When rhombohedral Sc2PbHfO6 (R3, #146) is calculated with DFT-PBEsol, the lowest optical phonon at the zone centre (negative if imaginary) is 80.26 cm⁻¹, the mean electronic relative permittivity is 5.460, the long-wavelength refractive index (mean over directions) is 2.337 and the birefringence (extraordinary less ordinary index) is -0.065.
When trigonal RbSrBiBr6 (P312, #149) is calculated with CAM-B3LYP, the lowest optical phonon at the zone centre (negative if imaginary) is 22.97 cm⁻¹.
We ran DFT-r2SCAN on hexagonal ScTe (P63/mmc, #194) (biaxially strained by +1.6% in the (0001) plane) and found that its lowest optical phonon at the zone centre (negative if imaginary) is 74.01 cm⁻¹.
We ran HSE06+D3 on monoclinic RhAlBr6 (C2, #5) (using the RhAlCl6 cell parameters) and found that its lowest optical phonon at the zone centre (negative if imaginary) is 82.07 cm⁻¹.
When tetragonal Rh5GaAs (P4/mmm, #123) is calculated with PET-OMat-S (machine-learned potential), the lowest optical phonon at the zone centre (negative if imaginary) is 95.73 cm⁻¹.
When cubic ordered Mg0.25Cd0.75S (P-43m, #215) is calculated with DFT-HSE06, the lowest optical phonon at the zone centre (negative if imaginary) is 58.44 cm⁻¹.
When orthorhombic ordered In0.5Al0.5As0.25Sb0.75 (Pmm2, #25) is calculated with DFT-r2SCAN, the lowest optical phonon at the zone centre (negative if imaginary) is 43.63 cm⁻¹, the mean lattice thermal conductivity at 300 K is 14.08 W/(m K) and the mean lattice thermal conductivity at 300 K with a single isotope of each element is 14.19 W/(m K).
When trigonal ordered Hf0.5Ti0.5SeTe (P-3m1, #164) is calculated with r2SCAN+D3(BJ), the lowest optical phonon at the zone centre (negative if imaginary) is 26.28 cm⁻¹.
We ran DFT-r2SCAN on orthorhombic ordered In0.2Al0.8Sb (Imm2, #44) (biaxially strained by +3% in the (001) plane) and found that its lowest optical phonon at the zone centre (negative if imaginary) is 48.17 cm⁻¹.
We ran DFT-r2SCAN on InGa2B2Sb5 (R3m) (at 1.5 GPa) and found that its lowest optical phonon at the zone centre (negative if imaginary) is 27.34 cm⁻¹.
We ran PET-MAD-S 1.6 (machine-learned potential) on tetragonal SrMgPtGe2 (I-4m2, #119) and found that its lowest optical phonon at the zone centre (negative if imaginary) is 64.58 cm⁻¹.
We ran DFT-PBEsol on orthorhombic Ta3Rh5 (Cmmm, #65) (biaxially strained by -0.8% in the (001) plane) and found that its lowest optical phonon at the zone centre (negative if imaginary) is 98.44 cm⁻¹.
When rhombohedral WRu3C4 (R3m, #160) is calculated with DFT-HSE06, the lowest optical phonon at the zone centre (negative if imaginary) is 143.1 cm⁻¹.
We ran DFT-PBEsol on CaAu5Zn (I-4m2) and found that its lowest optical phonon at the zone centre (negative if imaginary) is 26.28 cm⁻¹, its resistivity from phonons at 300 K (in the basal plane) is 16.42 μΩ cm, its resistivity from phonons at 300 K (along c) is 21.82 μΩ cm, its electron-phonon coupling constant λ is 0.382 and its electrons' mean free path at 300 K is 9.086 nm.
We ran r2SCAN+D3(BJ) on monoclinic ordered HfTa0.5Nb0.5S2Se2 (C2/m, #12) and found that its lowest optical phonon at the zone centre (negative if imaginary) is 67.84 cm⁻¹.
We ran PBE0 on RbVCl3 (P63/mmc) (remark: not the ground state) and found that its lowest optical phonon at the zone centre (negative if imaginary) is 13.35 cm⁻¹.
We ran DFT-PBEsol on TiBiS2 (P-6m2) and found that its lowest optical phonon at the zone centre (negative if imaginary) is 40.38 cm⁻¹.
We ran rVV10 on Mo2ZrS3Te3 (P3m1) and found that its lowest optical phonon at the zone centre (negative if imaginary) is 19.20 cm⁻¹.
When orthorhombic Mo2TiSi3 (Amm2, #38) is calculated with DFT-PBEsol, the lowest optical phonon at the zone centre (negative if imaginary) is 97.79 cm⁻¹.
When normal spinel MgIn2O4 is calculated with DFT-PBEsol, the lowest optical phonon at the zone centre (negative if imaginary) is 82.52 cm⁻¹, the mean lattice thermal conductivity at 300 K is 22.48 W/(m K) and the mean lattice thermal conductivity at 300 K with a single isotope of each element is 22.56 W/(m K).
We ran DFT-PBEsol on tetragonal MgYScPt2 (I-4m2, #119) (biaxially strained by +0.5% in the (001) plane) and found that its lowest optical phonon at the zone centre (negative if imaginary) is 66.76 cm⁻¹.
We ran SevenNet-0 (machine-learned potential) on orthorhombic MoNi5 (Cmmm, #65) and found that its lowest optical phonon at the zone centre (negative if imaginary) is 164.7 cm⁻¹.
We ran DFT-r2SCAN on ZnTiO3 (Cmc21) (-1.5% uniaxial strain along [010]) and found that its lowest optical phonon at the zone centre (negative if imaginary) is 58.66 cm⁻¹, its mean electronic relative permittivity is 5.491 and its long-wavelength refractive index (mean over directions) is 2.343.
When rhombohedral PbSi3Ge4 (R3m, #160) (biaxially strained by -2.25% in the (0001) plane) is calculated with DFT-PBEsol, the lowest optical phonon at the zone centre (negative if imaginary) is 26.42 cm⁻¹.